First-principles data

We ran r²SCAN on Rb₂KInF₆ [No. 225] and found that its unit cell volume (Z = 4) is 758.8 Å³.
When K₂PdBr₄ [No. 123] is calculated with revPBE, the unit cell volume is 268.0 Å³, the number of formula units Z is 1 and the volume per atom is 38.28 Å³.
When Pd₇Cu [No. 225] is calculated with r²SCAN, the unit cell volume (32 atoms) is 465.3 Å³.
When C₈H₇BrO₂ [No. 2] is calculated with HSE06+D3(BJ), the unit cell volume (Z = 2) is 386.1 Å³.
When stannite Cu₂HgSiTe₄ [No. 121] is calculated with r2SCAN+rVV10, the unit cell volume (16 atoms) is 440.6 Å³ and the volume per atom is 27.54 Å³.
We ran PBE on PbZn2SSe2 [P-3m1] and found that its unit cell volume is 129.2 Å³ and its number of formula units Z is 1.
We ran rVV10 on C₆H₄F₈N₂O₆ [No. 2] and found that its unit cell volume is 271.9 Å³ and its number of atoms in the cell is 26.
We ran r2SCAN+U on K2CuP4O12 [Cc] and found that its unit cell volume (Z = 4) is 1039 Å³.